Calculated properties

We ran DFT (r2SCAN) on N6 Zn1 in #5 (-2.4% biaxial (001) strain at constant perpendicular cell length) and found that its energy difference ΔE with respect to the unstrained lattice is 2.959 meV per atom and its average in-plane stress (tensile positive) is -1.494 GPa.
We ran r²SCAN+rVV10 shifted to the HSE06 gap on orthorhombic GeS in #62 and found that its calculated E_onset − Eg is 0.68 eV, its photon energy at which the direct absorption coefficient reaches 10 μm⁻¹ is 2.49 eV, its direct absorption coefficient at 589 nm is 0.38 per μm and its theoretical maximum power conversion efficiency of a 0.5 μm thick solar cell from direct absorption is 14.8 %.
We ran DFT (r2SCAN) on Ag1 F6 Ru1 in #148 and found that its phonon cut-off frequency ν_max is 677 cm^-1, its frequency of the highest longitudinal optical (LO) mode at the Γ point is 667 cm^-1, its phonon band centre is 273 cm^-1, its θD (from mean phonon frequency) is 524 K, its largest gap in the phonon spectrum is 250 cm^-1 and its zero-point vibrational energy (ZPVE) is 50.8 meV per atom.
When In4Se3S in Pm is calculated with r²SCAN+D3(BJ), the density is 5.226 g/cm³, the nearest-neighbor distance averaged over all atoms is 2.600 Å, the unit cell dimension a is 6.910 Å, the lattice parameter b is 3.992 Å, the c-axis lattice parameter is 8.697 Å and the interaxial angle β in the conventional cell is 105.3 deg.
When ThIr3B2 in P6/mmm is calculated with DFT (r2SCAN), the bulk modulus (K) is 267 GPa.
When C9H7BrN2O4 in #4 is calculated with r²SCAN+rVV10, the energy above the hull (EAH) is 386 meV per atom, the E_coh is 4.93 eV/atom and the density is 1.96 g/cm³.
When Co1 La3 S7 Si1 in #173 is calculated with DFT (r2SCAN), the magnetic moment per atom is 0.00 Bohr magnetons per atom.
We ran DFT (PBEsol) on Cu1 Ru4 in #71 (+2.4% biaxial (001) strain at constant perpendicular cell length) and found that its DOS within ~0.2 eV of EF is 1.103 states/eV per atom, its energy difference ΔE with respect to the unstrained lattice is 31.46 meV per atom and its average in-plane stress (tensile positive) is 15.19 GPa.
When Li3 Mn1 S6 V2 in #12 is calculated with DFT (r2SCAN), the formation energy from the elements is -1.29 eV/atom.
When Au2 In3 Y3 in #189 is calculated with DFT (r2SCAN), the avg. Bader vol. (Y) is 16.1 Å3, the avg. Bader vol. (Au) is 29.1 Å3 and the avg. Bader vol. (In) is 29.2 Å3.
When Ge2 Sb2 Sn1 Te6 in #160 is calculated with rVV10, the lowest zone-centre optic mode frequency (negative when imaginary) is 23.51 cm^-1.
We ran r²SCAN with HSE06 band edges on a missing F atom (VF) in F13 Hf2 Na5 in #12 (on the 8j site with fractional coordinates 0.13, 0.27, 0.93) (remark: further charges may be stable) and found that its zero-phonon line for hole capture in charge state 0 is 7.35 eV, its reorganisation energy λ for hole capture by a centre of charge 0 is 2.16 eV, its mean phonon energy of the q → q + 1 hole-capture transition with q = 0 is 39 meV, its lower bound on the Huang–Rhys factor S for hole capture in charge state 0 is 54.8, its classical barrier ΔEb for non-radiative hole capture in the 0 charge state is 3.12 eV and its PL band maximum ħω_max for radiative capture of a VBM hole in charge state 0 is 5.19 eV.
When In1 Mg1 N2 V4 in #187 is calculated with PET-MAD-S 1.6 (machine-learned potential), the lowest zone-centre optic mode frequency (negative when imaginary) is 70.32 cm^-1.
When H2 K1 N1 O3 S1 in #57 is calculated with DFT (r2SCAN), the second-order elastic constant C11 is 42.1 GPa, the second-order elastic constant C12 is 12.0 GPa, the second-order elastic constant C13 is 20.6 GPa, the second-order elastic constant C22 is 46.8 GPa, the second-order elastic constant C23 is 13.4 GPa and the second-order elastic constant C33 is 50.5 GPa.
We ran DFT (PBEsol) on Co2 Pt1 in #164 (biaxially strained by -1% in the (0001) plane) and found that its εzz (z normal to the (0001) plane) is 0.678 %.
When WMo3Te4Se4 in P3m1 is calculated with r²SCAN+rVV10, the average net Bader charge per W atom is 0.69 e, the average net Bader charge per Mo atom is 0.94 e, the average net Bader charge per Te atom is -0.32 e and the average net Bader charge per Se atom is -0.56 e.
When the (100) K1 P2 Rh2 surface in #139 (film thickness 3.9 Å) is calculated with WC, the DOS within ~0.2 eV of EF is 0.884 states/eV per atom.
When a random solid solution of NiFeGeO4 in #227 is calculated with r²SCAN+U, the cell volume per atom is 10.3 Å3/atom.
We ran r²SCAN + SOC on Rb3NaCe3Se8 in R-3m and found that its VB spin splitting is 0.00 meV, its k-linear spin-splitting coefficient of the valence band is 0.00 eV Å, its spin-orbit-induced spin splitting in the conduction band is 0.00 meV and its SOC-induced spin-splitting parameter α (conduction band) is 0.00 eV Å.
We ran TM on Pd2 Sc3 Zn1 in #123 and found that its cell volume per atom is 17.9 Å3/atom.
We ran PBEsol+DMFT on Ni2AuTe6 in P-31m and found that its maximum dynamically screened moment of a d shell in the paramagnetic state is 0.091 Bohr magnetons, its highest instantaneous on-site magnetic moment of the d electrons is 1.009 Bohr magnetons and its quasiparticle mass enhancement factor m*/mb is 1.111.
We ran DFT (r2SCAN) on As1 O5 Ta1 in #85 (evaluated at temperature T = 600 K) and found that its frequency at which the normalised accumulated lattice thermal conductivity reaches 50% is 70 cm^-1 and its frequency at which the normalised accumulated lattice thermal conductivity reaches 90% is 323 cm^-1.
When Au3 Y2 Zn2 in #63 is calculated with DFT (r2SCAN), the product of resistivity and electron mean free path along the least favourable axis is 31.0 ×10⁻¹⁶ Ω m².
We ran r²SCAN+U and HSE06 on Ba1 F4 Ni1 in #36 and found that its longitudinal e_max is 0.58 C m⁻², its maximum longitudinal piezoelectric coefficient d33* is 9.1 pC/N, its largest piezoelectric shear constant d is 27.8 pC/N, its magnitude of the hydrostatic piezoelectric coefficient dh is 5.4 pC/N, its largest longitudinal piezoelectric voltage constant is 105 mV m/N and its maximum k_t² is 4.6 %.
We ran DFT (PBEsol) on Ag4 Cu1 Ir1 in #97 and found that its lowest zone-centre optic mode frequency (negative when imaginary) is 39.77 cm^-1.
We ran r²SCAN+rVV10 on the (210) Ba1 Cu2 Te2 surface in #62 (outermost layer Cu, subsurface Cu and Ba) and found that its surface relaxation Δz of the outer Cu atoms (relative to the slab center, outward positive) is -0.87 Å.
We ran hybrid DFT (HSE06) on a native Bi interstitial (Bi_i) in Ba1 Bi2 O6 in #162 and found that its transition level (+/3+) above Ev is 2.17 eV and its transition level (+/3+) below Ec is 0.65 eV.
When Al3 Sr4 Zn1 in #25 is calculated with DFT (r2SCAN), the zinc electric field gradient (Vzz) is -7.53 ×10²¹ V/m², the EFG asymmetry parameter η at the Zn site is 0.15, the Zn NQCC (absolute value) is 22.2 MHz and the highest zero-field quadrupole resonance frequency of the Zn nuclei is 6.64 MHz.
We ran r²SCAN+rVV10 on Bi1 Sb1 Sn2 in #166 and found that its product of resistivity and electron mean free path along the least favourable axis is 10.4 ×10⁻¹⁶ Ω m².
When CuAsS2 in Pnma is calculated with r²SCAN+rVV10, the Pugh's ductility index (B/G) is 1.49, the speed of longitudinal sound waves is 4.42 km s⁻¹, the vt is 2.63 km s⁻¹, the average sound velocity is 2.91 km s⁻¹, the TD is 326 K and the κph,min is 0.76 W/mK.
We ran r²SCAN+rVV10 on Hf1 Pt1 Se6 Te1 in #156 and found that its calculated minimum direct energy gap is 0.57 eV.
When AgCuCdSiSe4 in I-4 is calculated with DFT (r2SCAN), the average high-frequency dielectric constant ε∞ is 8.09.